Formula; Space group; Case; Theory; Remark; Result
strontium silver gold oxide Sr₂AgAuO₄; C2/m; ε_biax = +1% in the (100) plane, all other strains zero; HSE06; -; "computed minimum direct band gap 1.951 eV; E(ε) − E(0) 1.807 meV per atom; average in-plane stress (tensile positive) 1.820 GPa"
LaAg₂GaSn intermetallic; P4/nmm; -; r2SCAN; metallic, and in good metals electrons carry most of the heat; "B/G ratio 2.72; longitudinal wave velocity 3.85 km/s; S-wave velocity VS 1.91 km/s; average sound velocity 2.15 km/s; ΘD 225 K; minimum lattice contribution to the thermal conductivity 0.53 W m⁻¹ K⁻¹"
PbBi₂TeSe₃; P2₁/m; -; r2SCAN+rVV10; -; "density ρ 7.29 g cm⁻³; E_compound − E_competing phases 85 meV per atom; E_coh 3.07 eV atom⁻¹"
LiIrIn₂ intermetallic; Fm-3m; -; r2SCAN; -; ΔEf -0.4 eV atom⁻¹
NbVWMo intermetallic; F-43m; -; r2SCAN; -; "Re(ε) at 633 nm 2.3; imaginary part of the dielectric function at 633 nm 24"
tetragonal pentatantalum trisilicide; -; (112) surface plane, terminated by Si over 2 Ta; r2SCAN; -; workfunction 4.4 eV
Bi₁₀O₁₂(SeO₄)₃; C2; H interstitial (Hᵢ), in equilibrium with the host's decomposition products; r2SCAN with HSE06 band edges; -; formation energy ΔEf with the Fermi level at the center of the bandgap 0.45 eV
calcium lanthanum aluminum silicide CaLaAl₂Si₂; P-3m1; -; LAK; -; computed Eg 0.0 eV
pyrite-type platinum diantimonide; -; -; r2SCAN; -; "ωp 0.52 eV; rms Fermi velocity ⟨v_F²⟩^(1/2) 2.73 ×10⁵ m/s; ρ0λ product 570 ×10⁻¹⁶ Ω m²"
calcium gallium germanide Ca₂Ga₅Ge; Cmcm; -; r2SCAN; -; "reflectance (λ = 450 nm) 61 %; reflectance (λ = 550 nm) 59 %; reflectance (λ = 633 nm) 58 %; reflectance (λ = 650 nm) 58 %"
CaAlSiN₃ (CASN); P2₁; -; r2SCAN; -; stiffness matrix element C46 -8.7 GPa
wurtzite zinc oxide; P6₃mc; Ag substitutional on Zn (AgZn); HSE06; shallow levels aren't counted; "maximum stable charge 1 e; lowest stable charge state q_min -1 e"
Cu2In2Te3S; C2; neutral In vacancy, In-rich; r2SCAN+rVV10; -; defect formation energy (no ionic relaxation) 2.79 eV
AgTaO₃ (silver tantalate); R-3c; Ta interstitial (Taᵢ); r2SCAN with HSE06 band edges; -; "ε(+5/+4) − Ev 2.87 eV; Ec − ε(+5/+4) 0.50 eV; ε(+4/+1) − Ev 3.19 eV; Ec − ε(+4/+1) 0.18 eV"
YbGeF7; P21; -; r2SCAN; -; computed Eg 1.2 eV
copper aluminum tin arsenide CuAlSn₂As₄; I-4; -; r2SCAN; -; "density ρ 5.25 g cm⁻³; E_compound − E_competing phases 3 meV per atom"